{"compound": "K₂NaH₃", "space_group": "P-3m1", "method": "HSE06", "computed smallest direct band-gap energy Eg,dir [eV]": 4.59, "computed band gap with SOC [eV]": 4.47}
{"compound": "AuIn4", "space_group": "Ccce", "method": "r²SCAN", "modulus of rigidity [GPa]": 12.1, "elastic modulus (E) [GPa]": 33.6, "negative ratio of transverse to axial strain": 0.39, "mass per unit volume [g/cc]": 8.77, "bulk modulus under hydrostatic loading [GPa]": 51.6, "universal anisotropic index": 0.08}
{"compound": "Ca₀.₇₆₇Sc₀.₂₃₃S", "space_group": "Fm-3m", "system": "random solid solution", "method": "r²SCAN", "enthalpy of formation [eV/atom]": -2.33}
{"compound": "LaIrRhSb2", "space_group": "P4/nmm", "system": "neutral Sb vacancy (5-fold site), 30-atom cell", "method": "SG4", "electronic density of states near the Fermi level (within about 0.4 eV) [states/eV per atom]": 0.659}
{"compound": "Sr₄CrTiV₂O₁₂", "space_group": "Cmmm", "method": "r²SCAN+U", "signed distance to the hull of all other phases (positive above) [meV per atom]": 26}
{"compound": "Pt₂CdZn", "space_group": "P4/mmm", "method": "r²SCAN", "modulus of rigidity [GPa]": 62.5, "elastic modulus (E) [GPa]": 168, "negative ratio of transverse to axial strain": 0.34, "mass per unit volume [g/cc]": 15.2, "bulk modulus under hydrostatic loading [GPa]": 176, "universal anisotropic index": 0.35}
{"compound": "KNaCuP", "space_group": "P21/m", "method": "r²SCAN", "shortest Cu–P bond length [Å]": 2.23, "shortest Na–P bond length [Å]": 3.01, "shortest K–Na bond length [Å]": 3.20}
{"compound": "Li₃Tl", "space_group": "Fm-3m", "method": "WC", "stiffness matrix element C44 [GPa]": 30.67, "Poisson's ratio (Voigt–Reuss–Hill average)": 0.247}
{"compound": "cubic zirconium oxide sulfide", "system": "vacant S site (Va_{S})", "method": "r²SCAN with HSE06 band edges", "remark": "further charges may be stable", "FWHM at 300 K of the luminescence from hole capture by a centre of charge +1 [eV]": 0.48}
{"compound": "Lu₃HfCo₇Ga", "space_group": "R3m", "method": "r²SCAN", "volume [A^3/atom]": 14.7}
{"compound": "PbAt2", "system": "sheet", "method": "PBEsol", "remark": "doubtful: it includes the strain energy of another functional's geometry", "enthalpy of formation [eV/atom]": -0.64}
{"compound": "barium platinate", "space_group": "Cmcm", "method": "SevenNet-l3i5 (machine-learned potential)", "enthalpy of formation [eV/atom]": -1.38}